Simulation summary

| Formula | Space group | Theory | States at the Fermi level [per eV per atom] |
|---|---|---|---|
| CrMn$_{5}$Co$_{2}$ | I4/mmm | r2SCAN meta-GGA | 0.38 |